| Formula | Symmetry | Method | Remark | Result |
|---|---|---|---|---|
| PdSiTe3 | C2/m | r2SCAN and r2SCAN+rVV10 | - | static relative permittivity 12.0 |
| K2ZnPu3O12 | P-1 | r2SCAN+U | - | onset of opposite-spin states below the top of the valence band 0.33 eV; fully spin-polarised energy range at the bottom of the conduction band 0.17 eV |
| Fe5Rh3 | Im-3m | DFT (r2SCAN) | - | magnetic moment at the Rh site 1.03 μ_B |
| a-Al0.77B0.15Na0.08O1.42 | - | r2SCAN+rVV10 | a learned potential made the glass | mass density 2.911 g cm⁻³; Young's modulus E 125.302 GPa; average cation coordination number 4.517; bond length averaged over all bonds 1.835 Å; formation energy per atom -3.060 eV per atom |